We ran r2SCAN+D3 on amorphous As49Ge8Se43 (remark: a learned potential made the glass) and found that its E_form is -0.023 eV per atom.

We ran r2SCAN on TaNb14Zn (P4/mmm, No. 123) and found that its unscreened intraband plasma energy is 5.71 eV, its lowest volume plasmon energy E_p is 11.91 eV, its negative of the ratio of the real to the imaginary part of the permittivity at 633 nm is 0.59, its solar absorptance of an opaque sample is 30 %, its luminous transmittance of a 10 nm thick film is 22 % and its spectral width of the indefinite-permittivity range is 0.00 eV.

When a Sr2Ge(100)/ScAlN2(010) [wurtzite (10-10)] junction is calculated with r2SCAN+rVV10, the work of separation per unit area is 1.54 J/m2, the shortest nearest-neighbor distance across the interface is 2.57 Å and the interfacial dipole energy is 0.14 eV.

We ran r2SCAN on MoCr5Al2 (P-4m2, No. 115) and found that its calculated density is 6.846 g cm⁻³, its mean nearest-neighbor separation is 2.352 Å, its unit cell dimension a is 4.621 Å, its c-axis length is 4.655 Å and its average distance from Al to its 12 nearest neighbors is 2.591 Å.

We ran r2SCAN+rVV10 on a LaGa2(10-11)/MoP2(111) junction and found that its work of separation per unit area is 2.29 J/m2, its shortest nearest-neighbor distance across the interface is 2.32 Å and its V_CPD is -1.15 eV.

When BiCo3O8 (P21, No. 4) is calculated with r2SCAN+U, the mean atoms-in-molecules (AIM) charge on Bi is 2.43 e, the mean atoms-in-molecules (AIM) charge on Co is 1.61 e and the mean atoms-in-molecules (AIM) charge on O is -0.91 e.

When CsTlHg2Sb2 (P-3m1, No. 164) is calculated with PBEsol, the bulk modulus B is 26 GPa.

When AgGa5S8 (P-4, No. 81) is calculated with HSE06, the computed minimum direct band gap is 2.15 eV, the computed E_g^SOC is 2.12 eV, the calculated density is 3.90 g cm⁻³ and the E_compound − E_competing phases is 25 meV per atom.

We ran r2SCAN+rVV10 shifted to the HSE06 gap on AsOF (Cc) and found that its static refractive index n(0) is 1.75, its ε_∞ is 3.05, its optical constant n at 589 nm is 1.78, its double refraction at long wavelengths is 0.108, its birefringence (λ = 589 nm) is 0.116 and its Abbe number V_d is 36.

When Sr2Cu2SeSF2 (P4mm, No. 99) is calculated with r2SCAN, the Cu–S nearest-neighbor distance is 2.39 Å, the Sr–F nearest-neighbor distance is 2.46 Å and the Cu–Se nearest-neighbor distance is 2.53 Å.

When C6H4Br2O2S (Cc, No. 9) is calculated with HSE06, the computed energy band gap is 3.99 eV.

When a substitutionally disordered alloy of Ni0.5Ru0.5Si (P213, No. 198) is calculated with r2SCAN, the average first-neighbour Ru–Ru interatomic distance is 2.88 Å, the average first-neighbour Ru–Ni interatomic distance is 2.82 Å, the average first-neighbour Ru–Si interatomic distance is 2.47 Å, the average first-neighbour Ni–Ni interatomic distance is 2.75 Å and the average first-neighbour Ni–Si interatomic distance is 2.45 Å.

We ran HSE06 + SOC on n-type carriers in KAsF6 (potassium hexafluoroarsenate(V)) (R-3, No. 148) and found that its thermopower at 900 K for a doping level of 1e+18 cm⁻³ is -613 uV/K, its thermopower at 900 K for a doping level of 1e+19 cm⁻³ is -416 uV/K, its thermopower at 900 K for a doping level of 1e+20 cm⁻³ is -224 uV/K and its thermopower at 900 K for a doping level of 1e+21 cm⁻³ is -74 uV/K.

We ran MACE-MPA-0 (machine-learned potential) on CaMnZnF6 (P312, No. 149) and found that its bulk modulus B is 74 GPa.

We ran r2SCAN+U on LiMn(PO4)2 (P-1, No. 2) and found that its n-type DOS effective mass is 12 m_0, its electron effective density of states (Nc) at 300 K is 1.1e+21 cm⁻³, its separation between the lowest conduction band and the next one of the same spin is 0.96 eV, its m_h* is 4.8 m_0, its valence-band density-of-states effective mass is 9.6 m_0 and its valence band effective density of states N_v at 300 K is 7.5e+20 cm⁻³.

When CdBe4Te5 (I-4m2) (at 300 K) is calculated with r2SCAN+rVV10, the κ_lat is 11 W/m·K, the isotope-pure lattice thermal conductivity (LTC) is 12 W/m·K, the κ_L at 100 nm grain size is 5.9 W/m·K, the thermal diffusivity of the lattice is 7.5 mm²/s, the constant-volume volumetric heat capacity ρc_v is 1.46 MJ/(m³ K) and the heat-capacity-weighted mean anharmonic linewidth relative to frequency (%) is 0.65.